Computed values

[an estimate of Ce³⁺'s light (r2SCAN+U ΔSCF and a learned potential's force constants)] Ba2TiSi2O8 (P4bm, No. 100): estimated Stokes shift of Ce³⁺ = 0.40 eV, estimated width of each of Ce³⁺'s two emission bands at 300 K = 262 meV
[r²SCAN] Hg3Ti6N5 (P63/mmc): volume = 12.5 Å³ per atom
[r²SCAN] HoRh2Si2 (I4/mmm, No. 139): mean Bader charge (Ho) = 1.69 e, mean Bader charge (Rh) = -1.08 e, mean Bader charge (Si) = 0.24 e
[r2SCAN+rVV10] Ba6RhSb2 (P-62m): nearest neighbours (Ba–Rh) = 3.24 Å, nearest neighbours (Ba–Sb) = 3.53 Å
[r2SCAN+U] Ni2(O3)(SO4) (Pmn21, No. 31) (remark: without LO-TO splitting): top optical phonon = 1195 cm⁻¹
[r²SCAN] Ca5MgS6 (C2/m): energy of formation = -2.31 eV per atom
[r²SCAN] Fe6Ni5Zn (Cmmm, No. 65): plasma frequency = 5.61 eV, rms Fermi velocity = 4.71 ×10⁵ m/s, resistivity times mean free path = 9.82 ×10⁻¹⁶ Ω m², lowest plasma frequency = 5.47 eV, highest plasma frequency = 5.81 eV, resistivity times mean free path along best axis = 8.07 ×10⁻¹⁶ Ω m²
[r²SCAN] MnFe4B2P (I4/mcm), (110) surface, ending in half a plane of Fe over B: work function = 4.54 eV
[DD-RSH-CAM] Ga4GeSb2Te (I-42m), Sb on Ge's site: transition level above valence band (+1/0) = 0.92 eV, transition level below conduction band (+1/0) = 0.00 eV
[r²SCAN] HfTa3N6 (P21/m): lattice constant a = 8.543 Å, lattice constant b = 3.075 Å, lattice constant c = 8.710 Å
[r2SCAN+rVV10] Sr4SbAs2 (I-42d, No. 122): mean Bader basin volume (Sr) = 20.8 Å³, mean Bader basin volume (Sb) = 50.2 Å³, mean Bader basin volume (As) = 44.0 Å³
[r²SCAN] MnGeN2 (Pna21, No. 33): nearest neighbours (Ge–N) = 1.85 Å, nearest neighbours (Mn–N) = 2.09 Å